Q: What does r2SCAN give for monoclinic Ta2Hf2C3 in C2/m?
A: The energy above hull is 63 meV/atom, the cohesive energy is 8.21 eV/atom, the states at Fermi level is 0.27 per eV per atom, the unenhanced Sommerfeld coefficient is 4.55 mJ/(mol K²), the density is 13.59 g/cm³ and the formation energy with spin-orbit coupling is -0.860 eV/atom.

Q: What does r2SCAN+rVV10 give for V3O2Te4 in C2/m?
A: The energy above hull is 201 meV/atom, the cohesive energy is 4.49 eV/atom, the states at Fermi level is 0.48 per eV per atom, the unenhanced Sommerfeld coefficient is 10.26 mJ/(mol K²), the density is 5.42 g/cm³ and the formation energy with spin-orbit coupling is -1.101 eV/atom.

Task: estimate the r2SCAN result for triclinic Pd2Nb5Ta2 in P-1.
Answer: energy above hull 46 meV/atom, cohesive energy 6.39 eV/atom, states at Fermi level 0.91 per eV per atom, unenhanced Sommerfeld coefficient 19.35 mJ/(mol K²), density 11.14 g/cm³ and formation energy with spin-orbit coupling -0.137 eV/atom

Q: What does r2SCAN give for Y6FeIn2 in P-62m?
A: The energy above hull is 36 meV/atom, the cohesive energy is 4.10 eV/atom, the states at Fermi level is 0.64 per eV per atom, the unenhanced Sommerfeld coefficient is 13.59 mJ/(mol K²) and the density is 5.38 g/cm³.

Q: What does r2SCAN give for rhombohedral Re2PbO6 in R-3m?
A: The energy above hull is 12 meV/atom, the cohesive energy is 5.51 eV/atom, the states at Fermi level is 0.26 per eV per atom, the unenhanced Sommerfeld coefficient is 5.58 mJ/(mol K²), the density is 9.56 g/cm³ and the formation energy with spin-orbit coupling is -1.592 eV/atom.

Q: What does r2SCAN give for tetragonal In2AuZr in P4/mmm?
A: The energy above hull is 39 meV/atom, the cohesive energy is 3.93 eV/atom, the states at Fermi level is 0.39 per eV per atom, the unenhanced Sommerfeld coefficient is 3.72 mJ/(mol K²), the density is 10.45 g/cm³ and the formation energy with spin-orbit coupling is -0.459 eV/atom.

Task: estimate the r2SCAN result for Na3PtH4 in Cmcm.
Answer: energy above hull 5 meV/atom, cohesive energy 2.67 eV/atom, states at Fermi level 0.10 per eV per atom, unenhanced Sommerfeld coefficient 1.92 mJ/(mol K²), density 3.93 g/cm³ and formation energy with spin-orbit coupling -0.383 eV/atom

Task: estimate the r2SCAN result for orthorhombic Ga2Ba5 in Ibam.
Answer: energy above hull 22 meV/atom, cohesive energy 2.53 eV/atom, states at Fermi level 0.30 per eV per atom, unenhanced Sommerfeld coefficient 4.97 mJ/(mol K²) and density 4.67 g/cm³

Q: What does r2SCAN give for rhombohedral WNb6 in R-3?
A: The energy above hull is 11 meV/atom, the cohesive energy is 6.66 eV/atom, the states at Fermi level is 1.19 per eV per atom, the unenhanced Sommerfeld coefficient is 19.60 mJ/(mol K²), the density is 9.97 g/cm³ and the formation energy with spin-orbit coupling is -0.002 eV/atom.

Task: estimate the r2SCAN result for RuRhPd2 in R3m.
Answer: energy above hull 70 meV/atom, cohesive energy 4.92 eV/atom, states at Fermi level 1.45 per eV per atom, unenhanced Sommerfeld coefficient 13.64 mJ/(mol K²) and density 12.13 g/cm³

Q: What does r2SCAN give for tetragonal AgPd6Co in P4/mmm?
A: The energy above hull is 25 meV/atom, the cohesive energy is 4.03 eV/atom, the states at Fermi level is 1.03 per eV per atom, the unenhanced Sommerfeld coefficient is 19.36 mJ/(mol K²) and the density is 11.23 g/cm³.

Q: What does r2SCAN+U give for monoclinic Cu2RhO6Se in C2/c?
A: The energy above hull is 151 meV/atom, the states at Fermi level is 0.41 per eV per atom, the unenhanced Sommerfeld coefficient is 9.6 mJ/(mol K²) and the density is 6.05 g/cm³.

Task: estimate the r2SCAN result for tetragonal Zn2Ru2P in P4/mbm.
Answer: energy above hull 63 meV/atom, cohesive energy 4.10 eV/atom, states at Fermi level 0.32 per eV per atom, unenhanced Sommerfeld coefficient 3.80 mJ/(mol K²) and density 8.39 g/cm³

Task: estimate the r2SCAN result for Cu3Au-type Rh3Hf.
Answer: energy above hull 0.0 meV/atom, cohesive energy 6.45 eV/atom, states at Fermi level 0.80 per eV per atom, unenhanced Sommerfeld coefficient 7.56 mJ/(mol K²), density 13.47 g/cm³ and formation energy with spin-orbit coupling -0.779 eV/atom
Measurements on it find a Sommerfeld coefficient of 10.16 mJ/(mol K²) (Cu3Au type, annealed 3 h at 1700 °C, low-temperature specific heat).

Task: estimate the r2SCAN+rVV10 result for BiSb3 in R-3m.
Answer: energy above hull 7 meV/atom, cohesive energy 2.73 eV/atom, states at Fermi level 0.08 per eV per atom, unenhanced Sommerfeld coefficient 0.72 mJ/(mol K²), density 7.40 g/cm³ and formation energy with spin-orbit coupling 0.017 eV/atom

Q: What does r2SCAN+rVV10 give for cubic Y4SbTe3 in Pm-3m?
A: The energy above hull is 14 meV/atom, the cohesive energy is 5.00 eV/atom, the states at Fermi level is 0.48 per eV per atom, the unenhanced Sommerfeld coefficient is 9.04 mJ/(mol K²), the density is 6.15 g/cm³ and the formation energy with spin-orbit coupling is -1.532 eV/atom.